Computed values

## strontium zinc oxysulfide (SrZnOS) (Pnma)
r²SCAN results
quadrupole coupling size (Zn): 17.4 MHz
highest NQR line (Zn): 5.10 MHz
field gradient Vzz (O): 6.69 ×10²¹ V/m²
field gradient's asymmetry (O): 0.63
quadrupole coupling size (O): 4.14 MHz
highest NQR line (O): 1.17 MHz

## Sc3Co2In3 (P-62m)
r²SCAN results
quadrupole coupling size (Co): 38.7 MHz
highest NQR line (Co): 8.13 MHz
field gradient Vzz (In): 13.6 ×10²¹ V/m²
field gradient's asymmetry (In): 0.94
quadrupole coupling size (In): 254 MHz
highest NQR line (In): 39.2 MHz

## La(OH)Br2 (P2_1/m)
r²SCAN+rVV10 results
quadrupole coupling size (O): 7.05 MHz
highest NQR line (O): 2.05 MHz
field gradient Vzz (H): 4.02 ×10²¹ V/m²
field gradient's asymmetry (H): 0.05
quadrupole coupling size (H): 0.278 MHz
highest NQR line (H): 0.212 MHz

## C9H9N3O6RbS2V (P-1)
r²SCAN+rVV10 results
quadrupole coupling size (V): 8.58 MHz
highest NQR line (V): 1.79 MHz

## ScVP (P4/nmm)
r²SCAN results
quadrupole coupling size (V): 1.95 MHz
highest NQR line (V): 0.418 MHz
field gradient Vzz (P): 0.16 ×10²¹ V/m²
field gradient's asymmetry (P): 0.00

## Sc4GaGeC2 (P-6m2)
r²SCAN results
quadrupole coupling size (Ge): 134 MHz
highest NQR line (Ge): 22.4 MHz
field gradient Vzz (C): 0.49 ×10²¹ V/m²
field gradient's asymmetry (C): 0.00

## C4H14Cl4CuN2 (P2_1/c)
r²SCAN+rVV10 results
quadrupole coupling size (Cu): 51.5 MHz
highest NQR line (Cu): 25.8 MHz

## CaRu2Sn2B (P4/mmm)
r²SCAN results
quadrupole coupling size (B): 1.98 MHz
highest NQR line (B): 0.988 MHz

## BaAu4In2 (I4/mcm)
r²SCAN results
quadrupole coupling size (In): 203 MHz
highest NQR line (In): 33.8 MHz

## La2NiCu3Sn4 (P-4m2)
r²SCAN results
quadrupole coupling size (Ni): 3.11 MHz
highest NQR line (Ni): 1.55 MHz

## MnHfTiO6 (P4_2nm)
r²SCAN+U results
quadrupole coupling size (Hf): 1339 MHz
highest NQR line (Hf): 271 MHz
field gradient Vzz (Ti): -1.99 ×10²¹ V/m²
field gradient's asymmetry (Ti): 0.69
quadrupole coupling size (Ti): 11.9 MHz
highest NQR line (Ti): 2.42 MHz

## Rb2CoRh2S4 (Fmmm)
r²SCAN results
quadrupole coupling size (Co): 51.7 MHz
highest NQR line (Co): 11.0 MHz
field gradient Vzz (Rh): -4.58 ×10²¹ V/m²
field gradient's asymmetry (Rh): 0.75
field gradient Vzz (S): -4.43 ×10²¹ V/m²
field gradient's asymmetry (S): 0.18